First-principles data

## Pd₂CuTe₄ [C2/m, monoclinic]
r2SCAN results
electric field gradient Vzz at Cu: -2.04 ×10²¹ V/m²
quadrupole asymmetry parameter for copper: 0.01
modulus of the copper nuclear quadrupole coupling e²Qq/h: 10.8 MHz
highest pure quadrupole resonance frequency of copper: 5.42 MHz

## Bi₂PdCa [Cmcm, orthorhombic]
r²SCAN+rVV10 results
electric field gradient Vzz at Ca: 0.94 ×10²¹ V/m²
quadrupole asymmetry parameter for calcium: 0.08
modulus of the calcium nuclear quadrupole coupling e²Qq/h: 0.929 MHz
highest pure quadrupole resonance frequency of calcium: 0.199 MHz
electric field gradient Vzz at Pd: -1.08 ×10²¹ V/m²
quadrupole asymmetry parameter for palladium: 0.36

## AgGaSiO4 [I-4]
r2SCAN results
electric field gradient Vzz at Si: 0.069 ×10²¹ V/m²
quadrupole asymmetry parameter for silicon: 0.00
electric field gradient Vzz at O: 7.06 ×10²¹ V/m²
quadrupole asymmetry parameter for oxygen: 0.75
modulus of the oxygen nuclear quadrupole coupling e²Qq/h: 4.37 MHz
highest pure quadrupole resonance frequency of oxygen: 1.20 MHz

## CoIr2 [Immm]
r2SCAN results
electric field gradient Vzz at Co: -1.13 ×10²¹ V/m²
modulus of the cobalt nuclear quadrupole coupling e²Qq/h: 11.5 MHz
highest pure quadrupole resonance frequency of cobalt: 2.43 MHz